Computed values

| crystal | symmetry | method | remark | result |
|---|---|---|---|---|
| Co₂PdNi₃ | #12 | r2SCAN meta-GGA | - | unit cell volume 137.1 Å³; number of atoms in the cell 12; volume per atom 11.43 Å³ |
| HfZr2Pt9 | P4/mmm | r2SCAN meta-GGA | - | unit cell volume 194.5 Å³; number of formula units Z 1 |
| Ga₂GeS | #122 | r2SCAN+rVV10 | - | unit cell volume (16 atoms) 348.6 Å³; volume per atom 21.79 Å³ |
| SrCaIn2Al2Te5Se3 | P1 | PET-MAD-S 1.6+D3(BJ) (machine-learned potential) | - | unit cell volume 439.3 Å³; number of formula units Z 1 |
| NbW6 | C2/m | DFT (PBE) | - | unit cell volume 229.2 Å³; number of atoms in the cell 14; volume per atom 16.37 Å³ |
| YAlN₂ | #12 | SevenNet-0 (machine-learned potential) | - | unit cell volume 288.9 Å³; number of formula units Z 6 |
| CaVMoO₆ | #8 | r2SCAN meta-GGA | - | unit cell volume 230.8 Å³; number of formula units Z 2 |
| GdAgAl | #11 | PBE+U | - | unit cell volume 266.8 Å³; number of formula units Z 4 |
| Sc₂PSe | #123 | TPSS | - | unit cell volume (4 atoms) 77.89 Å³ |
| CuTiF₆ | #2 | r2SCAN meta-GGA | - | unit cell volume (Z = 1) 101.1 Å³ |
| Y₃ScIn₄ | #229 | PET-OMAD-S (machine-learned potential) | - | unit cell volume (16 atoms) 393.0 Å³ |
| Cu₃TaTeSe₃ | #160 | PET-OMat-S+D3(BJ) (machine-learned potential) | - | unit cell volume (hexagonal axes) 535.4 Å³; number of formula units Z 3 |
| C₈N₂F₄ | #5 | r2SCAN+rVV10 | - | unit cell volume (Z = 2) 392.0 Å³ |
| HfInSn | #63 | PET-MAD-S 1.6 (machine-learned potential) | - | unit cell volume (Z = 4) 266.1 Å³ |
| NaLaHf₂O₆ | #121 | MACE-MPA-0+D3(BJ) (machine-learned potential) | - | unit cell volume 264.9 Å³; number of atoms in the cell 20 |
| C15 RbBi₂ | - | PET-OMat-S (machine-learned potential) | - | unit cell volume 912.2 Å³; number of formula units Z 8 |
| Cu3InTiSe4 | P-43m | SCAN | - | unit cell volume (9 atoms) 215.8 Å³ |
| Ta₂Co₃Ni₂ | #12 | r2SCAN meta-GGA | - | unit cell volume 174.4 Å³; number of formula units Z 2; volume per atom 12.46 Å³ |
| LaSF | P4/nmm | DFT (PBEsol) | - | unit cell volume 110.7 Å³; number of formula units Z 2 |
| ScInS2 | R-3m | HSE06 hybrid DFT | - | unit cell volume (hexagonal axes) 273.3 Å³; number of formula units Z 3 |
| NaAuP2 | Cm | AM05 | - | unit cell volume (8 atoms) 186.1 Å³; volume per atom 23.27 Å³ |
| Ca₂Sb₂O₇ | #12 | PET-OMat-S (machine-learned potential) | - | unit cell volume (Z = 2) 368.1 Å³; volume per atom 16.73 Å³ |
| SnWS₄ | #8 | r2SCAN+rVV10+SOC | - | unit cell volume (12 atoms) 250.8 Å³ |
| La₄Ti₃O₁₂ | #148 | PET-OMAD-S (machine-learned potential) | doubtful: this method may have relaxed the cell to another structure than the given one | unit cell volume (hexagonal axes) 729.2 Å³; number of formula units Z 3 |